Computed values

Within r2SCAN+U, Cs3PbCo2F9 in P-3m1 is found to have a unit cell volume of 257.4 Å³ and a number of formula units Z of 1.
Within r2SCAN, Mn₅SiO₁₂ in Cmmm is found to have a volume of the conventional unit cell of 321.8 Å³, a number of atoms in the cell of 36 and a volume per atom of 8.940 Å³.
Within r2SCAN, Rh₂InSn₃ in Fmm2 is found to have a unit-cell volume (24 atoms) of 472.1 Å³.
Zr5Hg4C2N2 in R-3m was studied in r2SCAN, where its unit cell volume (hexagonal axes) equals 644.3 Å³ and its number of formula units Z equals 3.